Simulation summary

orthorhombic MgCu$_{2}$GeTe$_{4}$ (space group #42)
functional: PET-OMat-S (machine-learned potential)
volume of the conventional unit cell (32 atoms): 932.9 Å³
volume per atom: 29.15 Å³

rhombohedral Sc$_{4}$AlN$_{5}$ (space group #166)
functional: PBE
volume of the unit cell (hexagonal axes): 326.5 Å³
number of formula units Z: 3
volume per atom: 10.88 Å³

cubic Gd$_{4}$Si$_{3}$ (space group #220)
functional: r2SCAN+rVV10
cell volume V: 689.9 Å³
number of atoms in the cell: 28
volume per atom: 24.64 Å³

chalcopyrite CuInSe$_{2}$
functional: r2SCAN
cell volume V (Z = 4): 393.1 Å³
volume per atom: 24.57 Å³

trigonal In$_{4}$Ga$_{2}$P$_{5}$As (space group #156)
functional: GFN1-xTB (tight binding)
unit-cell volume: 300.0 Å³
number of atoms in the cell: 12
volume per atom: 25.00 Å³

A15 V$_{3}$Au
functional: vdW-DF-cx
unit cell volume (Z = 2): 112.5 Å³
volume per atom: 14.07 Å³

cubic Rb$_{3}$SbTe$_{4}$ (space group #217)
functional: HSE06
unit-cell volume: 712.0 Å³
number of atoms in the cell: 16

tetragonal BaRu$_{2}$Sb$_{2}$ (space group #139)
functional: TM
volume of the unit cell: 234.1 Å³
number of atoms in the cell: 10
volume per atom: 23.41 Å³

K5AuP2 (space group P63/mmc)
functional: r2SCAN+rVV10
cell volume: 505.8 Å³
number of atoms in the cell: 16

monoclinic Sc$_{2}$Zr$_{5}$O$_{13}$ (space group #8)
functional: PBE
unit cell volume: 574.8 Å³
number of formula units Z: 2
volume per atom: 14.37 Å³

1T-ZrSe2 (space group P-3m1)
functional: OFR2
conventional cell volume: 76.50 Å³
number of atoms in the cell: 3

Y2Te3 (space group Fddd)
functional: r2SCAN+rVV10
unit cell volume (Z = 16): 2769 Å³
volume per atom: 34.61 Å³

tetragonal CoNi$_{3}$ (space group #139)
functional: LDA
conventional cell volume: 80.26 Å³
number of atoms in the cell: 8

orthorhombic NOCl (space group #62)
functional: HSE06+D3
cell volume V (12 atoms): 230.3 Å³

monoclinic MgSc$_{2}$TaN$_{4}$ (space group #10)
functional: r2SCAN
cell volume (Z = 1): 86.24 Å³

TmAlCO (space group P63mc)
functional: r2SCAN
volume of the unit cell: 102.8 Å³
number of atoms in the cell: 8